Crystal; Space group; Theory; Result
monoclinic C13H13BrO3; Cc; r2SCAN+rVV10; volume of the unit cell (120 atoms) 1118 Å³
hexagonal LaRhP; P-6m2; r2SCAN-L; "volume of the unit cell 62.31 Å³; number of atoms in the cell 3"
monoclinic Hf2SnTe3H6; Cm; DFT-PBEsol; "volume of the unit cell (24 atoms) 344.6 Å³; volume per atom 14.36 Å³"
trigonal Cu2Al; P-3m1; DFT-r2SCAN; "volume of the unit cell (6 atoms) 73.98 Å³; volume per atom 12.33 Å³"